Task: estimate the HSE06 result for orthorhombic nickel sulphate (NiSO4) (Cmcm).
Answer: calculated least direct gap 5.28 eV

Task: estimate the r²SCAN result for tetragonal GaPt4Si3Sr2 (P-4m2).
Answer: volume 18.6 Å³ per atom